Within r2SCAN+SOC, orthorhombic AlPd4Ni (Cmmm) is found to have a Ni orbital magnetic moment (spin quantization axis along b) of 0.058 Bohr magnetons and a Ni orbital moment for magnetization along the a axis of 0.066 Bohr magnetons. Within r2SCAN+SOC, MgCrON (P4/mmm) is found to have a Cr orbital magnetic moment (spin quantization axis along c) of -0.031 Bohr magnetons. Within r2SCAN+SOC, hexagonal Co6Y2La (P6/mmm) is found to have a Co orbital moment for magnetization along the a axis of 0.063 Bohr magnetons. rhombohedral AuMnSe2 (R-3m) was studied in r2SCAN+SOC, where its Mn orbital magnetic moment (spin quantization axis along c) equals 0.035 Bohr magnetons and its Se orbital moment for magnetization along the a axis equals 0.004 Bohr magnetons. Within r2SCAN+SOC, cubic FeLa3Ca (Pm-3m) is found to have a Fe orbital moment for magnetization along the a axis of 0.032 Bohr magnetons. cubic IrCoTiSc (F-43m) was studied in r2SCAN+SOC, where its Sc orbital moment for magnetization along the a axis equals -0.011 Bohr magnetons, its Ti orbital moment for magnetization along the a axis equals -0.030 Bohr magnetons, its Co orbital moment for magnetization along the a axis equals 0.033 Bohr magnetons and its Ir orbital moment for magnetization along the a axis equals 0.020 Bohr magnetons. Within r2SCAN+SOC, Ni5PdS8 (F-43m) is found to have a Pd orbital moment for magnetization along the a axis of 0.018 Bohr magnetons. Within r2SCAN+SOC, ScZrNi10 (Pmmm) is found to have a Sc orbital moment for magnetization along the a axis of -0.002 Bohr magnetons, a Zr orbital moment for magnetization along the a axis of -0.003 Bohr magnetons and a Sc orbital magnetic moment (spin quantization axis along c) of -0.003 Bohr magnetons. Within r2SCAN+SOC, MnCo3 (Pm-3m) is found to have a Mn orbital moment for magnetization along the a axis of 0.008 Bohr magnetons and a Co orbital moment for magnetization along the a axis of 0.080 Bohr magnetons. CrVO4 (Imma) was studied in r2SCAN+SOC, where its Cr orbital magnetic moment (spin quantization axis along b) equals -0.030 Bohr magnetons and its Cr orbital magnetic moment (spin quantization axis along c) equals -0.026 Bohr magnetons. tetragonal RhCoHfMg (P4mm) was studied in r2SCAN+SOC, where its Co orbital magnetic moment (spin quantization axis along c) equals 0.044 Bohr magnetons, its Rh orbital magnetic moment (spin quantization axis along c) equals 0.000 Bohr magnetons and its Co orbital moment for magnetization along the a axis equals 0.039 Bohr magnetons. Within r2SCAN+SOC, orthorhombic Ir2Ni3Fe3 (Immm) is found to have an Ir orbital moment for magnetization along the a axis of 0.021 Bohr magnetons. Within r2SCAN+SOC, rhombohedral PdIr2Ni (R-3m) is found to have an Ir orbital magnetic moment (spin quantization axis along c) of -0.013 Bohr magnetons. Within r2SCAN+SOC, tetragonal Ga2Ni9Hf (P4/mmm) is found to have a Hf orbital magnetic moment (spin quantization axis along c) of -0.002 Bohr magnetons and a Hf orbital moment for magnetization along the a axis of -0.002 Bohr magnetons. Within r2SCAN+SOC, HfNiPd6 (P4/mmm) is found to have a Ni orbital magnetic moment (spin quantization axis along c) of 0.081 Bohr magnetons and a Ni orbital moment for magnetization along the a axis of 0.092 Bohr magnetons. tetragonal Pt9Mn2As (P4/mmm) was studied in r2SCAN+SOC, where its As orbital magnetic moment (spin quantization axis along c) equals 0.002 Bohr magnetons.